Simulation summary

| formula | symmetry | case | method | remark | phonon thermal conductivity in the a direction inside one 100 nm grain [W m⁻¹ K⁻¹] | b-axis lattice thermal conductivity of a single 100 nm grain [W m⁻¹ K⁻¹] | lattice contribution to the thermal conductivity along c within one grain of size 100 nm [W m⁻¹ K⁻¹] |
|---|---|---|---|---|---|---|---|
| MnZr4(PO4)6 | R-3 | T = 300 K | r²SCAN+U | - | 1.5 | 1.5 | 1.1 |
| Hg2Ge2As3P | C2 | at 300 K | r²SCAN+rVV10 | metallic, and in good metals electrons carry most of the heat; the lattice part leaves out scattering by electrons, so may be too high | 0.84 | 0.89 | 0.90 |
| Mn2PdO6 | P-31m | T = 600 K | r²SCAN+U+rVV10 | - | 36 | 36 | 1.6 |
| LuCuO2 | R-3m | T = 300 K | r²SCAN | - | 8.8 | 8.8 | 9.3 |
| Ba2ScO3F | I4mm | T = 300 K | r²SCAN | - | 3.4 | 3.4 | 1.6 |
| alpha-molybdenum digermanide | - | T = 300 K | r²SCAN | metallic, and in good metals electrons carry most of the heat; the lattice part leaves out scattering by electrons, so may be too high | 9.9 | 11 | 8.9 |
| Sc3GaO6 | Cmc2_1 | T = 300 K | r²SCAN | - | 3.7 | 2.7 | 4.1 |
| TlTbP2Se6 | P2_1 | T = 300 K | r²SCAN+rVV10 | - | 0.56 | 0.61 | 0.34 |
| Ca2GeS4 | Pnma | T = 300 K | r²SCAN+rVV10 | - | 1.7 | 2.6 | 3.3 |
| Na2Cu2ZrS4 | C2/m | T = 300 K | r²SCAN | - | 1.4 | 2.4 | 0.85 |
| La3InO6 | Cmc21 | at 300 K | r²SCAN | - | 2.1 | 1.9 | 2.7 |
| Li2Si2O5 | Ccc2 | at 600 K | r²SCAN | - | 3.4 | 2.8 | 4.1 |